Calculated properties

r2SCAN meta-GGA gives orthorhombic Al5As3S3 [Pmm2, orthorhombic] (600 K) a frequency below which heat is carried (50%) of 55 cm-1 and a frequency below which heat is carried (90%) of 121 cm-1.

r2SCAN+U predicts that orthorhombic MnV2SbO8 [Cmmm, orthorhombic] has a formation energy of -2.15 eV per atom.

r2SCAN meta-GGA gives orthorhombic InSn3 [Immm, orthorhombic] a resistivity times mean free path along worst axis of 10.3 ×10⁻¹⁶ Ω m².

HSE06 hybrid DFT gives the (001) facet of orthorhombic LaPdIn2 [Cmcm, orthorhombic] (14.9-Å-thick slab) a density of states within about 0.2 eV of the Fermi level of 0.414 states/eV per atom.